Simulation summary

compound, functional, remark, result
1L-ZrS2/1L-SnSe2, HSE06 with r²SCAN's spin-orbit shift, -, calculated E_g(SnSe2) 1.45 eV; calculated E_g(ZrS2) 1.98 eV
1L-MoSTe/1L-WSeTe, HSE06 with r²SCAN's spin-orbit shift, -, calculated E_g(WSeTe) 1.493 eV; calculated E_g(MoSTe) 1.490 eV
1L-ZrSe2/1L-WSeS, HSE06 with r²SCAN's spin-orbit shift, -, calculated E_g(WSeS) 1.90 eV; calculated E_g(ZrSe2) 1.08 eV
In2Se3-oct on CdPSe3, HSE06 with r²SCAN's spin-orbit shift, -, calculated E_g(CdPSe3) 2.37 eV; calculated E_g(In2Se3-oct) 1.50 eV
1L-PtS2/1L-Mo0.5W0.5Se2, HSE06 with r²SCAN's spin-orbit shift, -, calculated E_g(Mo0.5W0.5Se2) 1.76 eV; calculated E_g(PtS2) 2.62 eV
1L-CdI2/1L-PbI2, HSE06 with r²SCAN's spin-orbit shift, -, calculated E_g(PbI2) 2.54 eV; calculated E_g(CdI2) 3.12 eV
1L-Mo0.75W0.25Te2/1L-HfSe2, HSE06 with r²SCAN's spin-orbit shift, -, calculated E_g(HfSe2) 1.132 eV; calculated E_g(Mo0.75W0.25Te2) 1.328 eV
In2Se3-oct on WSTe, HSE06 with r²SCAN's spin-orbit shift, "unreliable, as it has next to no gap", calculated E_g(WSTe) 1.649 eV; calculated E_g(In2Se3-oct) 1.504 eV
1L-SnSe2/1L-PtTeS, HSE06 with r²SCAN's spin-orbit shift, -, calculated E_g(PtTeS) 1.23 eV; calculated E_g(SnSe2) 1.45 eV
1L-PtSeTe/1L-WS2, HSE06 with r²SCAN's spin-orbit shift, -, calculated E_g(WS2) 2.044 eV; calculated E_g(PtSeTe) 1.131 eV
1L-MgAl2Se4/1L-HfNI, HSE06 with r²SCAN's spin-orbit shift, -, calculated E_g(HfNI) 1.367 eV; calculated E_g(MgAl2Se4) 2.101 eV
1L-PbO/1L-ZnPS3, HSE06 with r²SCAN's spin-orbit shift, -, calculated E_g(ZnPS3) 3.43 eV; calculated E_g(PbO) 3.56 eV
MoSeS on PtSe2, HSE06 with r²SCAN's spin-orbit shift, -, calculated E_g(PtSe2) 1.741 eV; calculated E_g(MoSeS) 1.938 eV
1L-HfS3/1L-HfS2, HSE06 with r²SCAN's spin-orbit shift, -, calculated E_g(HfS2) 2.007 eV; calculated E_g(HfS3) 1.937 eV
1L-phosphorene/1L-BiI3, HSE06 with r²SCAN's spin-orbit shift, -, calculated E_g(BiI3) 2.164 eV; calculated E_g(phosphorene) 1.554 eV
1L-GeH/1L-MgPSe3, HSE06 with r²SCAN's spin-orbit shift, -, calculated E_g(MgPSe3) 3.039 eV; calculated E_g(GeH) 1.952 eV